Simulation summary

| formula | symmetry | method | rigidity modulus [GPa] | Young's modulus [GPa] |
|---|---|---|---|---|
| RuMoV2 | Fm-3m | r²SCAN | 123 | 319 |